| compound | symmetry | system | lab value | theory | remark | result |
|---|---|---|---|---|---|---|
| Mg8RuZn2 | No. 12 | - | - | r²SCAN | - | interband ε2 (3 eV) 11; interband ε2 (5 eV) 2.3 |
| LiAlSeS | Cc | - | - | r²SCAN | - | electron mass (along a) 0.39 m_e; electron mass (along b) 0.40 m_e; electron mass (normal to the ab plane) 0.50 m_e |
| lithium oxide | No. 136 | - | Li2O (Fm-3m): band gap 8.0 eV (single crystal) | TASK | - | calculated band gap 5.7 eV |
| Ba2Cu3ScO6 | No. 123 | - | - | HSE06 | - | calculated least direct gap 3.23 eV |
| CeCuSi | No. 194 | - | - | r²SCAN | - | electrons per atom (filled shells, Ce 5d) 2.2; band centre from the Fermi level (filled shells, Ce 5d) -2.47 eV; electrons per atom (filled shells, Ce 4f) 1.1; band centre from the Fermi level (filled shells, Ce 4f) -0.30 eV; electrons per atom (filled shells, Cu 3d) 9.7; band centre from the Fermi level (filled shells, Cu 3d) -3.40 eV |
| Ba6Rh2As | No. 12 | - | - | r2SCAN+rVV10 | - | log moment slope with log volume -1.80; hydrostatic bulk modulus 25.6 GPa |
| NH4Te2·NH3 | No. 1 | - | - | r2SCAN+rVV10 | - | electrons per atom (filled shells, N 2p) 4.3; band centre from the Fermi level (filled shells, N 2p) -8.09 eV; electrons per atom (filled shells, H 1s) 0.5; band centre from the Fermi level (filled shells, H 1s) -8.94 eV; electrons per atom (filled shells, Te 5s) 1.9; band centre from the Fermi level (filled shells, Te 5s) -10.77 eV |
| spinel manganese ferrite | No. 227 | 2p3/2 core orbital of manganese | - | HSE06 | - | binding energy from the valence band top 637.63 eV |
| carbon ditelluride | No. 64 | - | - | rVV10 | - | volume 33 Å³ per atom |
| Co3Pt12Cu | No. 123 | - | - | r²SCAN | - | formation energy -0.1 eV per atom |
| Cs3K2TlBr6 | No. 12 | - | - | r2SCAN+rVV10 | - | nearest neighbours (K–Br) 3.30 Å; nearest neighbours (Tl–Br) 3.34 Å; nearest neighbours (Cs–Br) 3.56 Å |
| YCoC2 | No. 38 | - | - | r²SCAN | - | plasma energy (a) 2.3 eV; plasma energy (b) 1.9 eV; plasma energy (c) 2.1 eV |
| Bi4Ti3O12 | C2/m | - | - | r2SCAN+SOC | - | valence spin splitting 0.00 meV; valence spin splitting coefficient α 0.00 eV Å; conduction spin splitting 0.00 meV; conduction spin splitting coefficient α 0.00 eV Å |
| Ca9Te2Se | C2/m | - | - | AM05 | - | calculated band gap 0.0 eV |
| Ca8Pt3Au2 | No. 65 | - | - | r²SCAN | - | plasma frequency 2.97 eV; rms Fermi velocity 4.85 ×10⁵ m/s; resistivity times mean free path 28.0 ×10⁻¹⁶ Ω m²; lowest plasma frequency 2.84 eV; highest plasma frequency 3.16 eV; resistivity times mean free path along best axis 25.1 ×10⁻¹⁶ Ω m² |
| CePtGe2 | No. 71 | - | - | r²SCAN | - | mean Bader charge (Ce) 1.55 e; mean Bader charge (Pt) -1.23 e; mean Bader charge (Ge) -0.16 e |
| monocalcium aluminate | No. 11 | 2p3/2 core orbital of calcium | - | HSE06 | - | binding energy from the valence band top 342.92 eV |
| PNF2 | No. 36 | 1s core orbital of nitrogen, reference: TiN, in space group 225 | - | r²SCAN | - | binding energy from the valence band top 396.14 eV; binding energy shift -1.03 eV; initial state part of the shift -3.89 eV; screening part of the shift 2.85 eV |
| a-ZrO2 covered by largely disordered LuNi, with 2 interfacial O atoms per nm² | - | - | - | r2SCAN with HSE06 band edges | a learned potential made the glass; doubtful | hole barrier 4.373 eV |
| Hf3GaC | Cmcm | - | - | PET-OMat-S (machine-learned potential) | - | formation energy -0.7 eV per atom |
| Sr2ZnHfSe5 | No. 36 | - | - | r2SCAN+rVV10 | - | volume 25 Å³ per atom |
| Ta3NbMoS10 | R3m | - | - | r2SCAN+rVV10 | - | quadrupole coupling size (Mo) 4.64 MHz; highest NQR line (Mo) 1.39 MHz |
| MgS | F-43m | - | a = 5.62 Å (zincblende) | revTPSS | - | lattice constant a 5.681 Å |
| LaVB4 | No. 191 | - | - | r²SCAN | - | nearest neighbours (B–B) 1.78 Å; nearest neighbours (V–B) 2.33 Å; nearest neighbours (La–B) 2.91 Å |
| RbSc(SeO3)2 | No. 186 | - | - | BEEF-vdW | - | formation energy -1.8 eV per atom |
| Sr3Fe2O5 | Cmmm | (110) surface, ending in half a plane of Sr over O, Sr and O | - | r2SCAN+U | - | moment within spheres of topmost atoms (Fe) 3.17 μB |
| HfZrCo2Sb2 | Pm | - | - | r²SCAN | - | elastic constant (C46) 0.0 GPa |
| Sr13Si14O | No. 12 | - | - | r²SCAN | - | volume 26 Å³ per atom |
| CoMnAlO4 | P4122 | at 600 K | - | r2SCAN+U | - | frequency below which heat is carried (50%) 84 cm-1; frequency below which heat is carried (90%) 159 cm-1 |
| HfZrO$_x$N$_y$ glass (Hf:Zr = 92:8, O:N = 67:33) | - | - | - | r2SCAN with HSE06's shift | a learned potential made the glass | calculated Tauc gap 3.47 eV; refractive index at 633 nm 2.362 |
| Hf3TaNi2 | No. 42 | - | - | r²SCAN | - | field gradient Vzz (Ta) 11.6 ×10²¹ V/m²; field gradient's asymmetry (Ta) 0.87; quadrupole coupling size (Ta) 890 MHz; highest NQR line (Ta) 175 MHz; field gradient Vzz (Ni) -2.27 ×10²¹ V/m²; field gradient's asymmetry (Ni) 0.31 |
| Y5As4Te | No. 71 | - | - | r2SCAN+rVV10 | - | colour CIELAB (L*) 65; colour CIELAB (a*) -3; colour CIELAB (b*) -2; colour CIELAB (C*) 3 |